Calculated properties

Within PBE, löllingite (iron diarsenide) is found to have a unit-cell volume (6 atoms) of 91.78 Å³.

Within r2SCAN+U+rVV10, monoclinic ordered K₀.₅Na₀.₅FeI₄ (C2/m, No. 12) is found to have a unit cell volume (24 atoms) of 1014 Å³ and a volume per atom of 42.26 Å³.

Within PBE, monoclinic barium bismuthate (C2/m, No. 12) is found to have a volume of the unit cell (Z = 4) of 341.1 Å³.

orthorhombic HfNb₃O₈ (Pmmm, No. 47) was studied in PBEsol, where its unit cell volume equals 142.4 Å³ and its number of formula units Z equals 1.

Ti2AlN (P63/mmc) was studied in PBE, where its unit cell volume (8 atoms) equals 106.0 Å³.

Within PBEsol, fergusonite yttrium niobate is found to have a unit cell volume of 289.9 Å³, a number of formula units Z of 4 and a volume per atom of 12.08 Å³.

tetragonal BaRuH₈ (I4̄m2, No. 119) was studied in r²SCAN, where its unit cell volume (20 atoms) equals 208.8 Å³ and its volume per atom equals 10.44 Å³.

Within HSE06, tetragonal BaPtGaSn₂ (I4mm, No. 107) is found to have a unit cell volume of 251.6 Å³, a number of atoms in the cell of 10 and a volume per atom of 25.16 Å³.